Computed values

Zn3Se2S in Cc, S 2p3/2 core level
functional: HSE
binding energy from the valence band top: 160.64 eV

Gd2MoO6 in C2/c, Mo 3d core level, reference: molybdenum, in space group 229
functional: r²SCAN
binding energy from the valence band top: 230.80 eV
binding energy shift: 2.90 eV
initial state part of the shift: 1.31 eV
screening part of the shift: 1.59 eV